We ran DFT (r2SCAN) on tetragonal Pd6AlBi (space group P4/mmm, No. 123) and found that its states at the Fermi level is 0.23 per eV per atom.

When BaPd2PtGa4 (space group R-3m) is calculated with DFT (r2SCAN), the states at the Fermi level is 0.32 per eV per atom.

We ran r²SCAN+rVV10 on Bi3Sb2 (space group Cm) and found that its states at the Fermi level is 0.031 per eV per atom.

When tetragonal Co2RhSi2 (space group P4/mbm, No. 127) is calculated with DFT (r2SCAN), the states at the Fermi level is 0.64 per eV per atom.

When tetragonal LaRh2Zn9 (space group I4_1/amd, No. 141) is calculated with DFT (r2SCAN), the states at the Fermi level is 0.42 per eV per atom.

We ran DFT (r2SCAN) on cubic ZnCo4S8 (space group F-43m, No. 216) and found that its states at the Fermi level is 0.89 per eV per atom.

When orthorhombic LaMgNi2 (space group Pnma, No. 62) is calculated with DFT (r2SCAN), the states at the Fermi level is 0.65 per eV per atom.

We ran DFT (r2SCAN) on tetragonal Sc2RuAu (space group P4/mmm, No. 123) and found that its states at the Fermi level is 0.51 per eV per atom.

We ran DFT (r2SCAN) on La2Ni4Ge3P (space group P4mm) and found that its states at the Fermi level is 0.62 per eV per atom.

When monoclinic BaRh2Si2 (space group P2_1/c, No. 14) is calculated with DFT (r2SCAN), the states at the Fermi level is 0.32 per eV per atom.

When orthorhombic BaYPd10 (space group Pmmm, No. 47) is calculated with DFT (r2SCAN), the states at the Fermi level is 0.93 per eV per atom.

When tetragonal Ca2ScGaO (space group P4/mmm, No. 123) is calculated with DFT (r2SCAN), the states at the Fermi level is 0.15 per eV per atom.

We ran DFT (r2SCAN) on hexagonal Hf2SnB (space group P6_3/mmc, No. 194) and found that its states at the Fermi level is 0.25 per eV per atom.

We ran DFT (r2SCAN) on hexagonal FeCo6Ga (space group P-6m2, No. 187) and found that its states at the Fermi level is 0.89 per eV per atom.

We ran DFT (r2SCAN) on rhombohedral Li4Y3PaSe8 (space group R-3m, No. 166) and found that its states at the Fermi level is 0.35 per eV per atom.

When cubic LaYAgZn (space group F-43m, No. 216) is calculated with DFT (r2SCAN), the states at the Fermi level is 0.67 per eV per atom.

We ran DFT (r2SCAN) on hexagonal BaPd6Ge4 (space group P-6m2, No. 187) and found that its states at the Fermi level is 0.39 per eV per atom.

We ran DFT (r2SCAN) on MoFeRh2 (space group I4/mmm) and found that its states at the Fermi level is 0.65 per eV per atom.

We ran DFT (r2SCAN) on tetragonal YAu4In (space group P4/mmm, No. 123) and found that its states at the Fermi level is 0.37 per eV per atom.

We ran DFT (r2SCAN) on rhombohedral CaYIn4O8 (space group R3m, No. 160) and found that its states at the Fermi level is 0.11 per eV per atom.

We ran DFT (r2SCAN) on tetragonal La3Au2In (space group P4/mmm, No. 123) and found that its states at the Fermi level is 0.78 per eV per atom.

When trigonal Ni2PtSb6 (space group P-31m, No. 162) is calculated with DFT (r2SCAN), the states at the Fermi level is 0.27 per eV per atom.

When Sc2Pt5Si3 (space group Cmc21) is calculated with DFT (r2SCAN), the states at the Fermi level is 0.38 per eV per atom.

When rhombohedral Ag4Sn3Te8 (space group R-3m, No. 166) is calculated with r²SCAN+rVV10, the states at the Fermi level is 0.35 per eV per atom.